Simulation summary

r2SCAN+SOC predicts that a (100)-oriented Hf₂ZrN surface (Cmmm) (9.6 Å thin film) has a theoretical E_gap of 0.00 eV. phonons at Γ and the response to a field (r2SCAN+rVV10) predicts that Ga₄Sb₃As (P-43m) has a static permittivity entered in the AMSET transport calculation of 16.4 and an effective energy of the polar optical phonons of 29 meV. r2SCAN+rVV10 gives BaCuBiSb (P4/nmm) a Ba 5p electron count per atom (filled states) of 6.0, an occupied Ba 5p band center relative to the Fermi level of -13.42 eV, a Cu 3d electron count per atom (filled states) of 9.8, an occupied Cu 3d band center relative to the Fermi level of -3.01 eV, a Bi 6s electron count per atom (filled states) of 1.8 and an occupied Bi 6s band center relative to the Fermi level of -10.36 eV. DFT (r2SCAN) gives α-lead(IV) oxide a mean coefficient of linear thermal expansion at 1000 K of 9.0 ×10⁻⁶ K⁻¹ and a mean coefficient of linear thermal expansion at 1300 K of 9.3 ×10⁻⁶ K⁻¹. DFT (r2SCAN) predicts that CaRh₂Al₃ (Cmcm) has a real part ε1 of the complex permittivity for 633 nm light of -5.2 and an imaginary relative permittivity (2nk) at 633 nm of 12. r2SCAN+rVV10 predicts that CsPaSe2 (P21/m) has a D(EF) of 0.50 per eV per atom. DFT (r2SCAN) predicts that SrI₂·H₂O (Pnma) has a C11 of 10.3 GPa, a C12 of 10.6 GPa, a C13 of 10.2 GPa, a C22 of 43.2 GPa, a C23 of 16.5 GPa and a C33 of 41.4 GPa. r2SCAN+rVV10 predicts that MnAsTe₄ (P2/m) (remark: metallic, and in good metals electrons carry most of the heat) has a Pugh's ductility index (B/G) of 2.95, a P-wave velocity VP of 2.71 km/s, a shear sound velocity of 1.31 km/s, a mean sound speed of 1.47 km/s, a θD of 145 K and a minimum lattice thermal conductivity κ_min of 0.32 W/(m·K). DFT (r2SCAN) gives MnCoNiGe (F-43m) an optical reflectivity R at 450 nm of 38 %, an optical reflectivity R at 550 nm of 49 %, an optical reflectivity R at 633 nm of 47 % and an optical reflectivity R at 650 nm of 45 %. r2SCAN+rVV10 gives CeY2In3Te6 (C2/m) a Vzz at the Y nucleus of -0.60 ×10²¹ V/m² and a quadrupole asymmetry parameter for yttrium of 0.48. r2SCAN+rVV10 gives RbNa2NbBr8 (P-1) an average Bader volume of Rb of 30.6 Å³, an average Bader volume of Na of 9.9 Å³, an average Bader volume of Nb of 12.1 Å³ and an average Bader volume of Br of 40.5 Å³. DFT (r2SCAN) predicts that NbNiZn (Pmma) has a σ_abs/V for a small spherical nanoparticle in water at λ = 400–700 nm of 9.7 μm²/μm³ and a σ_abs/V for a small spherical nanoparticle in water at λ = 700–1350 nm of 3.4 μm²/μm³. DFT (r2SCAN) gives Hf₄NiIr₃ (I4/mmm) a bare conduction-electron plasma energy Ep of 4.75 eV, a minimum unscreened plasma energy over polarizations of 4.33 eV, a position of the lowest plasmon resonance of 15.88 eV, a −ε1/ε2 at 633 nm of 0.21, a solar absorptivity of the opaque material of 42 % and a luminous transmittance of a 10 nm thick film of 37 %. hybrid DFT (HSE06) predicts that Na₂Al₂SeS₃ (C2) has a theoretical E_gap of 4.41 eV. DFT (r2SCAN) predicts that Y4CuS3 (Cmmm) has an interband imaginary permittivity ε″ at 3 eV of 5.1 and an interband imaginary permittivity ε″ at 5 eV of 4.6. DFT (r2SCAN) predicts that Ca₂Ag₉Zn₃ (C222) has a bare conduction-electron plasma energy Ep of 5.20 eV, a minimum unscreened plasma energy over polarizations of 5.05 eV, a position of the lowest plasmon resonance of 8.00 eV, a −ε1/ε2 at 633 nm of 2.0, a solar absorptivity of the opaque material of 21 % and a luminous transmittance of a 10 nm thick film of 36 %. a dielectric-dependent hybrid + spin-orbit coupling predicts that the interface of bismuth scandate with YLuO₃ (substrate: KTaO₃(001)) has a valence band lineup (BiScO₃ measured from YLuO₃) of 0.396 eV, a theoretical Eg(BiScO₃) of 3.525 eV and a theoretical Eg(YLuO₃) of 6.344 eV. hybrid DFT (HSE06) predicts that a random substitutional alloy of Mg₀.₅Ca₀.₅CN₂ (R-3m) has an energy gap to the conduction band edge at the zone-boundary point k = (0.5, 0, 0.5) of 5.20 eV and a conduction band edge near k = (0.46, 0, 0.84) relative to the VBM of 5.31 eV. WC predicts that AlNi₂In (P6₃/mmc) has a D(E) averaged from about 0.2 eV below to about 0.2 eV above EF of 0.441 states/eV per atom. DFT (r2SCAN) gives Pd6SnBi (P4/mmm) a width of the hyperbolic region of 0.00 eV and an interband ε2 averaged over 800–2500 nm of 36. hybrid DFT (HSE06) gives the (110) surface of NbVO4 (I41md) (ending in 2 O over NbV, from the bulk band edges) an E_vac − E_CBM of 4.87 eV. DFT (r2SCAN) predicts that Sr₃U₄N₉ (R3) has a cell volume per atom of 16.4 Å³ per atom. DFT (r2SCAN) predicts that HgCdTe₂ (R3m) has an E_f of -0.38 eV atom⁻¹. DFT (r2SCAN) predicts that LiRuO₂ (Pnnm) has a Ru magnetic moment of 0.10 μ_B.